With r²SCAN, we obtain for NbCd3 (space group Pm-3m) a unit cell volume (Z = 1) of 77.96 Å³.

With GGA-PBEsol, we obtain for ordered Cd0.5Hg0.5Te (space group P4/mmm) a unit cell volume of 108.3 Å³, a number of atoms in the cell of 4 and a volume per atom of 27.09 Å³.

Calculations on Ca2P2O7 (space group C2/m) with LDA yield a unit cell volume (22 atoms) of 278.0 Å³.

Calculations on CaMg4Au2 (space group P42/mnm) with PET-MAD-S 1.6 (machine-learned potential) yield a unit cell volume (Z = 2) of 306.8 Å³.